Calculated properties

compound; symmetry; method; computed band gap E_g [eV]
AlAsGaInP2; Cm; hybrid DFT (HSE06); 1.75
Cl6Cs2CuNa; Fm-3m; hybrid DFT (HSE06); 1.44
niningerite (magnesium monosulfide); -; evGW0; 4.94
Ca3F2Nb4O12; R-3m; hybrid DFT (HSE06); 4.21